Simulation summary

Task: estimate the r2SCAN+U+rVV10 shifted to the HSE06 gap result for Na2Fe2Cl7 [P21].
Answer: refractive index for 589 nm light polarised at an angle of 38° to the a-axis 1.77, refractive index for 589 nm light polarised parallel to the b-axis 1.78 and n (λ = 589 nm, E at 32° to c) 1.81

Task: estimate the DFT (r2SCAN) result for rhombohedral K3CeAc3O8 [R-3m].
Answer: hull distance 55 meV atom⁻¹, cohesive energy Ec 5.60 eV atom⁻¹, ρ 5.70 g/cm^3 and formation energy with SOC -2.942 eV atom⁻¹

Task: estimate the PET-OMat-S (machine-learned potential) result for trigonal NiCuPb2 [P-3m1].
Answer: C44 37.24 GPa, Poisson's ratio (Hill) 0.342, vL (polycrystal) 3.153 km/s, shear sound speed (polycrystalline) 1.544 km/s and Debye temperature (elastic) 189.9 K

Q: What does DFT (r2SCAN) give for cubic calcium titanate [Pm-3m]?
A: The formation energy from the elements is -3.40 eV atom⁻¹.
As measured, CaTiO3 (β) has a formation enthalpy of -1660.6 kJ/mol (298 K).

Q: What does DFT (r2SCAN) give for ε-indium monoselenide [P-6m2] (remark: signs depend on the cell's orientation)?
A: The SHG coefficient d22 is -38.9 pm/V.

Task: estimate the r2SCAN+rVV10 result for trigonal FeHfI6 [P-31c].
Answer: sliding barrier ΔE_slide 1.40 meV/Å^2

Q: What does r2SCAN+rVV10 give for kesterite copper zinc germanium sulfide?
A: The highest principal lattice thermal conductivity (LTC) at room temperature from an r2SCAN phonon BTE calculation is 9.35 W m⁻¹ K⁻¹.

Task: estimate the DFT (r2SCAN) result for Sc2Mg2Hf [I4/mmm].
Answer: Hf-site field-gradient asymmetry parameter 0.00, magnitude of the Hf quadrupole coupling constant 743 MHz and highest nuclear quadrupole resonance frequency of hafnium 159 MHz

Task: estimate the r2SCAN+rVV10 result for amorphous Hf52Si32La16 oxide (remark: a learned potential made the glass).
Answer: mass density 6.64 g/cm^3

Task: estimate the DFT (r2SCAN) result for orthorhombic TiRh2 [Cmmm] (remark: without LO-TO splitting).
Answer: maximum zone-center phonon frequency (no LO-TO splitting) 278 1/cm

Task: estimate the r2SCAN+rVV10 result for tetragonal Mg2HgZnSe4 [I-42m].
Answer: pressure derivative of the band gap 55.5 meV/GPa, calculated bandgap volume deformation potential αV -3.05 eV, calculated dE_g^dir/d ln V -3.05 eV and bulk modulus of elasticity 55.0 GPa

Q: What does DFT (r2SCAN) give for trigonal K3CaNp2O9 [P-3m1]?
A: The shortest Np–O bond length is 1.96 Å, the shortest Ca–O bond length is 2.31 Å and the shortest K–O bond length is 2.99 Å.

Task: estimate the r2SCAN+rVV10 result for amorphous Sb39Ge17Te44 (remark: a learned potential made the glass).
Answer: mass density 5.840 g/cm^3, Young's modulus 25.051 GPa, average coordination number 2.870, mean bond length 2.829 Å and ΔEf 0.054 eV atom⁻¹

Task: estimate the DFT (r2SCAN) result for trigonal ZnHfN2 [P3m1] (300 K).
Answer: phonon thermal conductivity 8.6 W m⁻¹ K⁻¹, lattice thermal conductivity without isotope scattering 8.7 W m⁻¹ K⁻¹, κL at 100 nm grain size 5.7 W m⁻¹ K⁻¹, lattice thermal diffusivity 3.2 mm²/s, volumetric specific heat at constant volume 2.69 MJ/(m³ K) and anharmonic phonon linewidth as a percentage of phonon frequency (weighted by heat capacity) 3.3

Task: estimate the PET-OMat-S+D3(BJ) (machine-learned potential) result for rhombohedral MgZnO2 [R3m] ([11-20] axis strained by -4.5%, remaining dimensions unchanged).
Answer: total energy per atom referenced to zero strain 16.22 meV atom⁻¹ and uniaxial tensile stress (negative in compression) -9.854 GPa

Task: estimate the HSE06 with spin–orbit coupling result for positive charge carriers (holes) in rhombohedral NaScS2 [R-3m].
Answer: thermopower S with 1e+18 carriers/cm³ at room temperature 514 μV/K, thermopower S with 1e+19 carriers/cm³ at room temperature 322 μV/K, thermopower S with 1e+20 carriers/cm³ at room temperature 164 μV/K and thermopower S with 1e+21 carriers/cm³ at room temperature 45 μV/K

Task: estimate the hybrid DFT (HSE06) result for cubic LaYPd2 [Fm-3m].
Answer: calculated electronic band gap 0.00 eV

Task: estimate the r2SCAN+rVV10 result for monoclinic FeH3C4PO4 [Cc].
Answer: occupation n_3p per P atom 3.2, P 3p-band center vs. VBM (occupied states) -4.54 eV, occupation n_2p per O atom 4.4 and O 2p-band center vs. VBM (occupied states) -6.11 eV

Task: estimate the G₀W₀@r2SCAN result for orthorhombic Hf4SiN2 [Cmcm].
Answer: G0W0 quasiparticle lifetime of electrons 2 eV above the Fermi level 8.4 fs, inelastic mean free path of electrons at 2 eV from one-shot GW 3.1 nm, inelastic mean free path of electrons at 5 eV from one-shot GW 0.7 nm, hot-hole lifetime at 2 eV (G0W0) 5.7 fs and inelastic scattering length of holes at 2 eV in the G0W0 approximation 1.5 nm

Q: What does r2SCAN+rVV10 give for orthorhombic La4SbTe3 [Cmmm]?
A: The G-modulus is 29.1 GPa, the Young's modulus is 75.1 GPa, the Poisson coefficient is 0.29, the ρ is 6.47 g/cm^3, the bulk modulus of elasticity is 59.6 GPa and the universal elastic anisotropy index is 3.4.

Task: estimate the hybrid DFT (HSE06) result for Li on Ga's site next to Si on Ga's site in wurtzite GaN [P63mc].
Answer: defect magnetic moment μ in the q = +1 state 2 Bohr magnetons, defect magnetic moment μ in the q = 0 state 1 Bohr magnetons and defect magnetic moment μ in the q = -1 state 0 Bohr magnetons

Q: What does DFT (r2SCAN) give for a (110)-oriented tetragonal TaNbW2 surface [P4/mmm] (9.1 Å thick layer)?
A: The mean nearest-neighbor separation is 2.739 Å, the extent of the slab's atomic coordinates along the surface normal is 6.829 Å and the shortest interatomic distance d_min is 2.726 Å.

Task: estimate the r2SCAN with HSE06 band edges result for a calcium substitutional on yttrium (CaY) in rhombohedral yttrium carbodiimide (Y2(CN2)3) [R-3c] (remark: further charges may be stable).
Answer: unpaired-electron count n_unp at a net charge of 0 1 and unpaired-electron count n_unp at a net charge of -1 0.00

Task: estimate the DFT (r2SCAN) result for monoclinic SrBiO(BO3) [P2_1/c].
Answer: principal component of the electric field gradient at the strontium site 8.21 ×10²¹ V/m², Sr-site field-gradient asymmetry parameter 0.83, magnitude of the Sr quadrupole coupling constant 60.5 MHz, highest nuclear quadrupole resonance frequency of strontium 9.50 MHz, principal component of the electric field gradient at the bismuth site -58.4 ×10²¹ V/m² and Bi-site field-gradient asymmetry parameter 0.26